First-principles data

Q: What does DFT-r2SCAN give for MgIr2Si (Fm-3m)?
A: The energy above the convex hull is 69 meV atom⁻¹, the cohesive energy of the solid is 5.75 eV atom⁻¹, the DOS at EF is 0.20 per eV per atom, the γ_bare is 1.92 mJ/(mol K²), the ρ is 13.58 g/cc and the heat of formation with spin-orbit effects included is -0.562 eV atom⁻¹.

Task: estimate the DFT-r2SCAN result for RuZr5 (C2/m).
Answer: energy above the convex hull 46 meV atom⁻¹, cohesive energy of the solid 5.99 eV atom⁻¹, DOS at EF 1.16 per eV per atom, γ_bare 16.38 mJ/(mol K²) and ρ 7.27 g/cc